{"compound": "bcc W", "method": "WC", "conventional cell volume [Å³]": 31.64, "number of atoms in the cell": 2, "volume per atom [Å³]": 15.82}
{"compound": "Tl2WO6", "space_group": "Aea2", "method": "r2SCAN", "conventional cell volume [Å³]": 482.8, "number of formula units Z": 4}
{"compound": "Pt6GaBi", "space_group": "P4/mmm", "method": "PET-OMAD-S (machine-learned potential)", "conventional cell volume (Z = 1) [Å³]": 127.8, "volume per atom [Å³]": 15.97}
{"compound": "CuAuO2", "space_group": "R-3m", "method": "PET-OMat-S (machine-learned potential)", "conventional cell volume (hexagonal axes) [Å³]": 146.2, "number of formula units Z": 3}
{"compound": "InBi", "space_group": "P4/nmm", "method": "PBE", "conventional cell volume (4 atoms) [Å³]": 124.4, "volume per atom [Å³]": 31.09}
{"compound": "FrNa2AsS4", "space_group": "I-42m", "method": "PBEsol", "conventional cell volume (16 atoms) [Å³]": 453.9, "volume per atom [Å³]": 28.37}
{"compound": "Sr2GeTe2F2", "space_group": "P-4m2", "method": "PBEsol+SOC", "conventional cell volume (Z = 1) [Å³]": 177.8}
{"compound": "spinel ZnNi2O4", "method": "PBEsol", "conventional cell volume (56 atoms) [Å³]": 543.1}
{"compound": "Tl2CuZnScSe4", "space_group": "R3m", "method": "r2SCAN", "conventional cell volume (hexagonal axes) [Å³]": 670.7, "number of formula units Z": 3}
{"compound": "Sr4Ga2Al", "space_group": "R-3m", "method": "r2SCAN", "conventional cell volume (hexagonal axes, 21 atoms) [Å³]": 710.8}
{"compound": "Ag2NiRhO4", "space_group": "P2/m", "method": "r2SCAN", "conventional cell volume [Å³]": 96.80, "number of formula units Z": 1}
{"compound": "YAl2Ge2", "space_group": "P-3m1", "method": "PBE", "conventional cell volume (5 atoms) [Å³]": 105.4}
{"compound": "cubic Laves phase Al2La", "space_group": "Fd-3m", "method": "PET-OMAD-S (machine-learned potential)", "conventional cell volume [Å³]": 517.2, "number of atoms in the cell": 24, "volume per atom [Å³]": 21.55}
{"compound": "beta-LiGaO2", "method": "PBE0", "conventional cell volume (Z = 4) [Å³]": 172.3}
{"compound": "La5YTe6", "space_group": "C2/m", "method": "r2SCAN+rVV10", "conventional cell volume [Å³]": 789.6, "number of formula units Z": 2, "volume per atom [Å³]": 32.90}
{"compound": "Cr3As", "space_group": "Pm-3n", "method": "r2SCAN", "conventional cell volume (8 atoms) [Å³]": 105.0}
{"compound": "SrMg2CoGa", "space_group": "P4/mmm", "method": "r2SCAN", "conventional cell volume [Å³]": 112.4, "number of formula units Z": 1}
{"compound": "Sr4BiTe2Br", "space_group": "I4/mmm", "method": "GAM", "conventional cell volume [Å³]": 639.8, "number of atoms in the cell": 16}
{"compound": "Ge2Sn2STe3", "space_group": "P4/mmm", "method": "r2SCAN", "conventional cell volume (8 atoms) [Å³]": 222.0}
{"compound": "Mn2Fe3Pt2Ni", "space_group": "Pmm2", "method": "r2SCAN", "remark": "not the ground state", "conventional cell volume [Å³]": 108.6, "number of atoms in the cell": 8, "volume per atom [Å³]": 13.57}
{"compound": "FePtAl2", "space_group": "P4/mmm", "method": "r2SCAN", "conventional cell volume (4 atoms) [Å³]": 54.12}
{"compound": "W2Mo", "space_group": "Cmcm", "method": "PBEsol", "conventional cell volume (12 atoms) [Å³]": 186.8}
{"compound": "MgBeO2", "space_group": "I-42d", "method": "r2SCAN", "conventional cell volume (16 atoms) [Å³]": 144.5, "volume per atom [Å³]": 9.030}
{"compound": "LiBiNb2O6", "space_group": "P4/mmm", "method": "SevenNet-l3i5 (machine-learned potential)", "conventional cell volume (10 atoms) [Å³]": 132.2, "volume per atom [Å³]": 13.22}